Calculated properties

La3Ni3Ir (space group Cmcm) by DFT-r2SCAN -> distance to the convex hull 55 meV/atom, cohesive energy (E_coh) 5.09 eV atom⁻¹, DOS at the Fermi level 0.70 per eV per atom, unenhanced Sommerfeld coefficient γ 11.55 mJ/(mol K²), mass density 9.01 g cm⁻³, E_form (SOC) -0.392 eV atom⁻¹
UAuGe (space group P6_3/mmc) by DFT-r2SCAN -> distance to the convex hull 0.0 meV/atom, cohesive energy (E_coh) 4.74 eV atom⁻¹, DOS at the Fermi level 0.88 per eV per atom, unenhanced Sommerfeld coefficient γ 6.24 mJ/(mol K²), mass density 12.68 g cm⁻³, E_form (SOC) -0.501 eV atom⁻¹
ZnSe2 (space group P-42_1m) by a learned potential, harmonic, at constant volume, without any electrons' part, on a structure that the potential relaxed and DFT didn't -> harmonic phonon heat capacity at 298 K calculated with a machine-learned potential 70.8 J/(mol K)
LaYV2O8 (space group I-4m2) by PET-OMAD-S (machine-learned potential) -> average linear thermal expansion coefficient at 300 K 2.818 ppm/K, Grüneisen parameter at 300 K 0.416, heat capacity at constant pressure (300 K) 228.8 J/(mol K), entropy at 298.15 K 254.3 J/(mol K)
NiAl3 (space group Pmmm) by DFT-r2SCAN -> softest optical mode frequency at q = 0 (negative if unstable) 150.3 cm⁻¹, average linear thermal expansion coefficient at 300 K 15.33 ppm/K, Grüneisen parameter at 300 K 2.125, heat capacity at constant pressure (300 K) 92.64 J/(mol K), entropy at 298.15 K 105.60 J/(mol K) [expt.: NiAl3 (orthorhombic, Pnma): standard entropy 110.7 J/(mol K) (298 K)]
YCuGe3 (space group P2/m) by DFT-r2SCAN -> distance to the convex hull 74 meV/atom, cohesive energy (E_coh) 4.34 eV atom⁻¹, DOS at the Fermi level 0.19 per eV per atom, unenhanced Sommerfeld coefficient γ 2.20 mJ/(mol K²), mass density 6.56 g cm⁻³
Ba2Sr3Al9 (space group R-3m) by DFT-r2SCAN -> distance to the convex hull 19 meV/atom, cohesive energy (E_coh) 3.27 eV atom⁻¹, DOS at the Fermi level 0.51 per eV per atom, unenhanced Sommerfeld coefficient γ 16.8 mJ/(mol K²), mass density 3.51 g cm⁻³
LaPd5As (space group P4/mmm) by DFT-r2SCAN -> distance to the convex hull 59 meV/atom, cohesive energy (E_coh) 4.54 eV atom⁻¹, DOS at the Fermi level 0.38 per eV per atom, unenhanced Sommerfeld coefficient γ 6.23 mJ/(mol K²), mass density 9.93 g cm⁻³